Computed values

GeSi3 (space group C2/m) by DFT (PBEsol) -> conventional cell volume 330.2 Å³, number of atoms in the cell 16
CsRbAg2F6 (space group I422) by DFT (r2SCAN) -> volume of the conventional unit cell 339.8 Å³, number of formula units Z 2
cubic Ca3 Cd1 Cl12 Rb4 (space group Im-3m) by DFT-LDA -> conventional cell volume (Z = 2) 1117 Å³
Y2TaSnC2 (space group P63/mmc) by DFT (r2SCAN) -> unit cell volume 209.6 Å³, number of atoms in the cell 12, volume per atom 17.47 Å³
In3Au2Sb2P3 (space group Cm) by DFT (r2SCAN) -> cell volume (20 atoms) 437.9 Å³, volume per atom 21.90 Å³
hexagonal Al1 Co6 P4 (space group P-6m2) by DFT (PBEsol) -> unit cell volume 119.7 Å³, number of atoms in the cell 11
monoclinic Bi2 Cu1 O6 Re1 (space group C2/m) by PET-OMat-S (machine-learned potential) -> unit cell volume 274.3 Å³, number of atoms in the cell 20, volume per atom 13.71 Å³
fluorite-type cobalt disilicide (space group Fm-3m) by vdW-DF2 -> volume of the unit cell (12 atoms) 165.2 Å³
rhombohedral Cu1 Er1 O2 (space group R-3m) by hybrid DFT (HSE06) -> unit cell volume (hexagonal axes) 178.9 Å³, number of atoms in the cell 12, volume per atom 14.91 Å³
cubic wolfram (W) (space group Im-3m) by rev-vdW-DF2 -> unit cell volume 31.78 Å³, number of atoms in the cell 2
TlTe (space group P-3m1) by r2SCAN+rVV10 -> volume of the unit cell 146.6 Å³, number of formula units Z 2
monoclinic C3 Lu4 S3 Sc2 (space group C2/c) by DFT (r2SCAN) -> volume of the conventional unit cell 805.4 Å³, number of formula units Z 4, volume per atom 16.78 Å³
CuInSn2O6 (space group R3) by PET-OMat-S (machine-learned potential) -> cell volume (hexagonal axes) 387.1 Å³, number of formula units Z 3
monoclinic Ba1 Rh2 Si2 (space group P2_1/c) by DFT (r2SCAN) -> unit cell volume 408.8 Å³, number of formula units Z 4
orthorhombic F9 K2 Ni3 (space group Cmmm) by r2SCAN+U -> unit cell volume 362.9 Å³, number of formula units Z 2
tetragonal Co1 Nb2 Ti3 (space group P4/mmm) by MACE-MPA-0 (machine-learned potential) -> volume of the unit cell 96.85 Å³, number of formula units Z 1, volume per atom 16.14 Å³
monoclinic Ba2 F5 I1 Mn1 (space group P2_1/m) by DFT (r2SCAN) -> conventional cell volume (Z = 2) 365.6 Å³
tetragonal Mo5 Si4 Ti1 (space group P4/mmm) by HSEsol -> unit cell volume 139.8 Å³, number of formula units Z 1
tetragonal BZO (BaZrO3) (space group I4/mcm) by rigid-ion Morse (force field) (remark: doubtful) -> unit cell volume (20 atoms) 295.5 Å³
orthorhombic Ag2 Cs2 Se4 Zr1 (space group C222) by DFT-LDA -> unit cell volume 520.0 Å³, number of atoms in the cell 18
β-NaFeO2-type magnesium silicon nitride by DFT (r2SCAN) -> conventional cell volume 169.6 Å³, number of atoms in the cell 16
In2AlBN4 (space group R3m) by SG4 -> volume of the conventional unit cell (hexagonal axes) 280.4 Å³, number of formula units Z 3, volume per atom 11.68 Å³
tetragonal Cs6 S1 Te2 (space group P4_2/mnm) by DFT (PBE) -> unit cell volume (18 atoms) 1215 Å³
Ba5Nb4O15 (space group P-3m1) by LAK -> unit cell volume 355.7 Å³, number of atoms in the cell 24